Simulation summary

Within r2SCAN+rVV10, C₂₄H₁₈Cl₂N₄O₂ (space group P1̄, #2) is found to have a C 2p orbital occupancy per atom of 2.6, a centroid of the occupied C 2p PDOS (E_VBM = 0) of -5.09 eV, a H 1s orbital occupancy per atom of 0.6, a centroid of the occupied H 1s PDOS (E_VBM = 0) of -6.02 eV, an O 2p orbital occupancy per atom of 5.0 and a centroid of the occupied O 2p PDOS (E_VBM = 0) of -3.94 eV.
Within r2SCAN+rVV10, AuTe2F (space group Cm) is found to have an Au 5d orbital occupancy per atom of 9.5, an occupied Au 5d band center relative to the Fermi level of -5.00 eV, a Te 5s orbital occupancy per atom of 1.9, an occupied Te 5s band center relative to the Fermi level of -11.63 eV, a Te 5p orbital occupancy per atom of 3.8 and an occupied Te 5p band center relative to the Fermi level of -3.47 eV.
Within r²SCAN, Bi₁₀Mo₃O₂₄ (space group C2, #5) is found to have an O 2p orbital occupancy per atom of 4.9 and a centroid of the occupied O 2p PDOS (E_VBM = 0) of -2.52 eV.
Within r2SCAN+rVV10, C₈H₁₅FN₆O₄S (space group P1̄, #2) is found to have a N 2p orbital occupancy per atom of 4.0, a centroid of the occupied N 2p PDOS (E_VBM = 0) of -5.28 eV, a S 3p orbital occupancy per atom of 2.7, a centroid of the occupied S 3p PDOS (E_VBM = 0) of -4.49 eV, a F 2p orbital occupancy per atom of 5.3 and a centroid of the occupied F 2p PDOS (E_VBM = 0) of -6.11 eV.